First-principles data

Crystal  Symmetry  Method  Result
Bi2Cu5B4O14  P-1  r2SCAN+U  unit cell volume 297.0 Å³; number of atoms in the cell 25
Ta3W  Cmmm  PET-MAD-S 1.6 (machine-learned potential)  unit cell volume 139.9 Å³; number of atoms in the cell 8; volume per atom 17.49 Å³